DFT results

Ra2CdO3 (Pnma) by r²SCAN+rVV10 => unit cell volume 476.2 Å³, number of formula units Z 4
Ni2BeSi (P63/mmc) by r²SCAN => unit cell volume 83.60 Å³, number of formula units Z 2
AuAsTe (C2/m) by GGA-PBEsol => unit-cell volume (Z = 4) 292.8 Å³
TiTa2NbC4 (P4/mmm) by r²SCAN => conventional cell volume 87.40 Å³, number of formula units Z 1, volume per atom 10.93 Å³
sulvanite copper tantalum sulfide by GGA-PBE => unit cell volume 171.3 Å³, number of formula units Z 1
Sc2IrCoGa4 (Amm2) by GGA-PBEsol => conventional cell volume 254.8 Å³, number of formula units Z 2
KPbMnBr6 (P-31c) by r²SCAN+U+rVV10 => cell volume (Z = 2) 611.3 Å³
MgCl2 (magnesium chloride) (R-3m) by HSE06+D3 => volume of the conventional unit cell (hexagonal axes, Z = 3) 193.7 Å³